First-principles data

Calculations on AlMoYC (#38) with DFT (r2SCAN) yield a formation enthalpy of -0.41 eV atom⁻¹.
With DFT (r2SCAN), we obtain for Co7Si (Fm-3m) a formation enthalpy of -0.07 eV atom⁻¹.
With r2SCAN+U, we obtain for Mo15Ca16SiO48 (#2) a formation enthalpy of -2.66 eV atom⁻¹.
Calculations on Rb2BaTa2O7 (I4/mmm) with DFT (r2SCAN) yield a formation enthalpy of -2.97 eV atom⁻¹.
With DFT (r2SCAN), we obtain for Be4ZnO5 (#4) a formation enthalpy of -2.67 eV atom⁻¹.
Calculations on CuRu (#129) with DFT (r2SCAN) yield a formation enthalpy of 0.16 eV atom⁻¹.
With DFT (LDA), we obtain for Zn2HgCdS4 (#1) (remark: doubtful: it includes the strain energy of another functional's geometry) a formation enthalpy of -0.67 eV atom⁻¹.
Calculations on carbon tetrabromide (#43) with rev-vdW-DF2 yield a formation enthalpy of -0.01 eV atom⁻¹.
Calculations on NaBC (#194) with SevenNet-0 (machine-learned potential) yield a formation enthalpy of -0.09 eV atom⁻¹.
With hybrid DFT (HSE06), we obtain for Pd2In3Mg2Sr (#8) a formation enthalpy of -0.62 eV atom⁻¹.
With DFT (r2SCAN), we obtain for Ca2GeP2 (#36) a formation enthalpy of -0.93 eV atom⁻¹.
With DFT-PBEsol, we obtain for YKS2 (#164) a formation enthalpy of -1.89 eV atom⁻¹.
Calculations on ZnSr2SiS5 (#14) with DFT (r2SCAN) yield a formation enthalpy of -1.59 eV atom⁻¹.
With SCAN, we obtain for TiW4Ta (#35) (remark: doubtful: it includes the strain energy of another functional's geometry) a formation enthalpy of 0.02 eV atom⁻¹.
With DFT (r2SCAN), we obtain for Pd2Ni4Sc2B (#123) a formation enthalpy of -0.59 eV atom⁻¹.
With r2SCAN+U, we obtain for AlBe4CuO6 (#166) a formation enthalpy of -2.82 eV atom⁻¹.